Calculated properties

According to r2SCAN+U, triclinic Fe2Ti3V(PO4)6 (P1) has a phosphorus 3p occupation number per atom of 1.0, a P 3p-band center vs. VBM (occupied states) of -7.75 eV, an oxygen 2p occupation number per atom of 5.0 and an O 2p-band center vs. VBM (occupied states) of -5.51 eV.
At the LDA level, monoclinic ScBiS2 (C2/c) (remark: doubtful: it includes the strain energy of another functional's geometry) shows an E_f of -1.4 eV/atom.
According to r2SCAN+rVV10, the tetragonal SrNb4O6(001)/bcc V(100) interface has a work of separation per unit area of 3.66 J/m2, a shortest nearest-neighbour distance across the interface of 1.95 Å and a work function difference (SrNb4O6 minus V) of -0.695 eV.
According to r2SCAN+U, monoclinic Sr2InMoO6 (P2_1/c) has a net magnetization of 0.1 μB per atom.
At the r²SCAN level, rhombohedral ZnSe (R3m) shows a convex hull distance ΔE_hull of 0.0 meV/atom, an E_coh of 2.85 eV/atom and a ρ of 5.27 g cm⁻³. When ZnSe (F-43m) is measured, the cohesive energy is 2.58 eV per atom (heats of formation) and the density is 5.26 g/cm³ (300 K).
According to r²SCAN, V3Si on Si(110), with segregated Sc has a γ_int of 0.46 J/m2.
At the r²SCAN level, monoclinic AuSc4TeSe2 (P2/m) shows a principal EFG component Vzz at the Te site of 4.60 ×10²¹ V/m² and an EFG asymmetry parameter η at the Te site of 0.41.
At the r²SCAN level, Sr2ScTaS6 (P21/c) shows a second-order elastic constant C11 of 105 GPa, a second-order elastic constant C12 of 61.1 GPa, a second-order elastic constant C13 of 44.8 GPa, a second-order elastic constant C22 of 132 GPa, a second-order elastic constant C23 of 44.2 GPa and a second-order elastic constant C33 of 149 GPa.
At the r²SCAN level, cubic Zr6Fe7Al16 (Fm-3m) shows a density of states at the Fermi level of 0.48 per eV per atom.
At the r²SCAN level, a neutral O vacancy defect in monoclinic MgP2O6 (C2/c) (8f site at (0.23, 0.08, 0.85), O-rich conditions) shows an energy of formation with atoms fixed at their unrelaxed positions of 4.70 eV and a net magnetic moment change Δμ of 0.0 μ_B.
According to r²SCAN, orthorhombic ZnGa (Cmcm) has an ε1 at 633 nm of -42 and an optical dielectric constant (imaginary part, 633 nm) of 40.
At the r²SCAN level, hexagonal Ca2CuAuP2 (P-6m2) shows an abs. cross section per particle volume (small sphere in water, 400–700 nm) of 10 μm²/μm³ and an abs. cross section per particle volume (small sphere in water, 700–1350 nm) of 1.2 μm²/μm³.
At the HSE06 level, orthorhombic Li2CdIrF8 (Cmmm) shows a calculated smallest direct band-gap energy Eg,dir of 2.15 eV.
At the r²SCAN level, orthorhombic Pd3GeSe (Pmc2_1) shows an abs. cross section per particle volume (small sphere in water, 400–700 nm) of 18 μm²/μm³ and an abs. cross section per particle volume (small sphere in water, 700–1350 nm) of 5.5 μm²/μm³.
At the r²SCAN level, ScSnF5 (Immm) shows a mh* (∥ a) of 0.84 m_0, a hole effective mass along the c axis of 0.84 m_0 and a hole mass along the b-axis of 10 m_0.
According to r²SCAN, orthorhombic Co3In2Ge2 (Immm) has a max. atomic moment of 0.90 μ_B, a saturation magnetization of 0.17 T, a modulus of the electron spin polarization P(EF) of 17 % and a FM stabilisation energy against the most favourable competing order of 7 meV per magnetic atom.
According to r²SCAN, cubic Cu2Ge (Fm-3m) has a lattice parameter along the a axis of 5.620 Å, a ρ of 7.472 g cm⁻³ and an average nearest-neighbour interatomic distance of 2.434 Å.
At the r²SCAN level, the (110) surface of ScZn12 (I4/mmm) (ending in 2 Zn over 2 Zn and 2 Zn and, on the other side, ending in 2 Zn over 2 Zn and ScZn2) shows an avg. surface energy γs of 1.29 J/m2 and a mean surface stress (fxx + fyy)/2 (tension positive) of 1.8 N/m.
At the r²SCAN level, La6Co3Ge (P21/m) shows an E_f of -0.1 eV/atom.
At the r²SCAN level, tetragonal YScPt2 (P4/mmm) shows a ρλ along the worst axis of 9.10 ×10⁻¹⁶ Ω m².
At the r2SCAN with HSE06 band edges level, Mg on the Bi site in monoclinic Bi6MgO8(SO4)2 (C2) (direct coordinates 0.02 0 0.69, Wyckoff symbol 4c) (remark: further charges may be stable) shows a zero-phonon line for electron capture in charge state 0 of 3.14 eV, a reorganization energy for electron capture by the q = 0 defect of 1.27 eV, an average phonon energy for electron capture in charge state 0 of 44 meV, a Huang–Rhys factor (lower bound) for electron capture in the 0 charge state of 28.7, a classical CC-diagram barrier to nonradiative electron trapping by a defect of charge 0 of 0.69 eV and an Eem (radiative e⁻ capture, initial charge 0) of 1.87 eV.
At the PET-MAD-S 1.6 (machine-learned potential) level, In4NP2As (R3m) shows a Hill shear modulus of 30.79 GPa, a modulus of elasticity (Hill average) of 80.69 GPa, a c11 of 114.2 GPa, a c12 of 48.78 GPa, a c13 of 42.26 GPa and a c33 of 145.1 GPa.
According to r²SCAN, monoclinic La(SO4)(OH) (P2_1/c) has a convex hull distance ΔE_hull of 0.0 meV/atom, an E_coh of 5.23 eV/atom and a ρ of 4.33 g cm⁻³.
At the r2SCAN+rVV10 level, orthorhombic RbF·2H2O (Pmc2_1) shows a calculated smallest direct band-gap energy Eg,dir of 5.91 eV.